Sc4Ni7Si6 (space group Im-3m) by r2SCAN -> unit-cell volume 461.0 Å³, number of formula units Z 2
CuCo₅Pt₂ (space group Cmmm) by MACE-MPA-0 (machine-learned potential) -> unit-cell volume (Z = 2) 198.2 Å³
germanium monoselenide (GeSe) (space group P6₃mc) by rev-vdW-DF2 -> unit-cell volume (Z = 2) 114.2 Å³
wurtzite aluminium phosphide by PET-OMat-S+D3(BJ) (machine-learned potential) -> unit-cell volume (Z = 2) 81.06 Å³
Ga2Y3N5 (space group C2/m) by PBEsol -> unit-cell volume 257.6 Å³, number of atoms in the cell 20, volume per atom 12.88 Å³
SnAgMgLi (space group F4̄3m) by r2SCAN -> unit-cell volume (16 atoms) 299.3 Å³, volume per atom 18.70 Å³
Ni₅PtFe₂ (space group P4/mmm) by AM05 -> unit-cell volume 89.97 Å³, number of formula units Z 1
Ag2MnInO4 (space group C2/m) by HSE06 -> unit-cell volume (16 atoms) 218.2 Å³
Al₅P₂AsSb₂ (space group I4̄m2) by PBEsol+D3 -> unit-cell volume 481.6 Å³, number of formula units Z 2
CsAsS₂ (space group R3̄m) by PBEsol -> unit-cell volume (hexagonal axes, Z = 3) 299.1 Å³, volume per atom 24.93 Å³
Y₂TeO₆ (space group I4̄2m) by revTPSS -> unit-cell volume 260.3 Å³, number of atoms in the cell 18, volume per atom 14.46 Å³
AlZr₅C₂ (space group P6̄m2) by PBEsol -> unit-cell volume 140.5 Å³, number of formula units Z 1
ZnHgMgCdS₄ (space group C2) by PET-OMAD-S (machine-learned potential) -> unit-cell volume (16 atoms) 364.8 Å³, volume per atom 22.80 Å³
Hf4V4SiGe3 (space group Amm2) by PBEsol (remark: doubtful: it relaxed to a cell whose proportions differ from the given one's by over 8%) -> unit-cell volume 382.7 Å³, number of atoms in the cell 24
Ga₃InN₃Sb (space group P3m1) by r2SCAN+SOC -> unit-cell volume (8 atoms) 135.0 Å³
W4MnFeB4 (space group P4/m) by PBEsol -> unit-cell volume (10 atoms) 103.6 Å³
CsCoO2 (space group Pnma) by r2SCAN+U -> unit-cell volume 292.8 Å³, number of atoms in the cell 16
BiLiTe₂ (space group R3m) by PET-MAD-S 1.6 (machine-learned potential) -> unit-cell volume (hexagonal axes) 456.1 Å³, number of atoms in the cell 12
manganese sulphate (MnSO₄) (space group Cmcm) by r2SCAN+U -> unit-cell volume (24 atoms) 291.4 Å³
Mn₄Ca₅CO₁₃ (space group Pm) by PBE+U -> unit-cell volume (Z = 1) 282.7 Å³
hexagonal-diamond germanium by LDA -> unit-cell volume 91.07 Å³, number of atoms in the cell 4
SrIr2B2 (space group Fddd) by r2SCAN -> unit-cell volume (Z = 8) 611.6 Å³
B2 CuPd by MEAM (force field) -> unit-cell volume 25.41 Å³, number of formula units Z 1, volume per atom 12.70 Å³
L12 InPt₃ by PBEsol -> unit-cell volume (4 atoms) 63.66 Å³, volume per atom 15.91 Å³